{"compound": "KLiCuBr3", "space_group": "No. 12", "method": "r2SCAN+rVV10", "energy of formation [eV per atom]": -1.3}
{"compound": "ZnPdTeO6", "space_group": "No. 163", "system": "holes", "method": "HSE06 + SOC", "Seebeck coefficient at 300 K (doping 1e+18 per cm³) [μV/K]": 776, "Seebeck coefficient at 300 K (doping 1e+19 per cm³) [μV/K]": 578, "Seebeck coefficient at 300 K (doping 1e+20 per cm³) [μV/K]": 380, "Seebeck coefficient at 300 K (doping 1e+21 per cm³) [μV/K]": 187}
{"compound": "MgPtAg2", "space_group": "P4/mmm", "method": "r²SCAN", "unscreened plasma energy of free electrons [eV]": 6.03, "least unscreened plasma energy over polarisations [eV]": 5.46, "plasmonic quality −ε1/ε2 at 633 nm": 1.1, "sunlight absorbed by an opaque piece [%]": 29, "daylight through a 10 nm film [%]": 36, "width of hyperbolic range [eV]": 0.00}
{"compound": "CdZn2S3", "space_group": "No. 9", "system": "S interstitial", "method": "r2SCAN with HSE06 band edges", "unpaired electrons (charge +1)": 1, "unpaired electrons (charge 0)": 0.00}